Calculated properties

crystal  symmetry  system  method  remark  result  observed
In₂W₂O₅  #61  -  r2SCAN meta-GGA  -  mass density 8.45 g/cc; energy relative to competing phases 27 meV per atom; atomisation energy per atom 5.60 eV atom⁻¹; electronic DOS g(EF) 0.20 per eV per atom  -
MgAl₂S₄ (magnesium thioaluminate)  #220  -  r2SCAN meta-GGA  -  mass density 1.79 g/cc; atomisation energy per atom 4.22 eV atom⁻¹  -
ThOF₂ (thorium oxide difluoride)  #59  -  HSE06 hybrid DFT  -  mass density 9.421 g/cc; average nearest-neighbour interatomic distance 2.380 Å; unit-cell parameter a 3.875 Å; cell length b 4.698 Å; c lattice constant 5.539 Å; mean bond length between the O site and its 16 nearest neighbours 2.873 Å  ThOF2 (phase not stated): density = 9.1 g/cm³
MnO₄  #10  alternating spin-up and spin-down (100) planes  rev-vdW-DF2  -  mass density 3.785 g/cc; average nearest-neighbour interatomic distance 1.606 Å  -
amorphous 95Ga₂O₃-5In₂O₃ (mol%)  -  -  r²SCAN+rVV10  a learned potential made the glass  ρ 5.36 g/cc  -
Sc5HfSe8  Immm  -  r2SCAN meta-GGA  -  mass density 5.43 g/cc; energy relative to competing phases 7 meV per atom; atomisation energy per atom 5.21 eV atom⁻¹; electronic DOS g(EF) 0.42 per eV per atom  -
EuAu₂Hg  #63  -  r2SCAN meta-GGA  -  mass density 13.41 g/cc; energy relative to competing phases 24 meV per atom; atomisation energy per atom 2.97 eV atom⁻¹; electronic DOS g(EF) 0.64 per eV per atom  -
NaZr₂NS₂  #164  -  r2SCAN meta-GGA  -  mass density 4.70 g/cc; energy relative to competing phases 21 meV per atom; atomisation energy per atom 5.66 eV atom⁻¹; electronic DOS g(EF) 0.13 per eV per atom  -
Co₃WN₅  #139  -  r2SCAN meta-GGA  -  mass density 7.30 g/cc; energy relative to competing phases 271 meV per atom; atomisation energy per atom 5.01 eV atom⁻¹; electronic DOS g(EF) 0.30 per eV per atom  -
U₆Fe₁₆Si₇  #225  -  r2SCAN meta-GGA  -  mass density 9.93 g/cc  -
BaRuO₄  #88  -  r2SCAN meta-GGA  -  mass density 5.01 g/cc; energy relative to competing phases 8 meV per atom; atomisation energy per atom 5.09 eV atom⁻¹  -
Mg9Ge5  P63/m  -  r2SCAN meta-GGA  -  mass density 3.48 g/cc; energy relative to competing phases 71 meV per atom; atomisation energy per atom 2.75 eV atom⁻¹  -
amorphous 86.4SiO₂-13.6Ga₂O₃ (mol%)  -  -  r²SCAN+rVV10  a learned potential made the glass  ρ 2.73 g/cc  -
Zr3C2Bi2  R-3m  -  r2SCAN meta-GGA  -  mass density 8.38 g/cc; energy relative to competing phases -34 meV per atom; atomisation energy per atom 6.05 eV atom⁻¹; electronic DOS g(EF) 0.22 per eV per atom  -
CePdGa6  P4/mmm  -  r2SCAN meta-GGA  -  mass density 7.37 g/cc  -
ordered ZnGeP₀.₅As₁.₅  #1  ordered, space group P1  r2SCAN meta-GGA  -  mass density 5.028 g/cc; average nearest-neighbour interatomic distance 2.379 Å; unit-cell parameter a 6.838 Å; cell length b 6.861 Å; c lattice constant 7.940 Å  -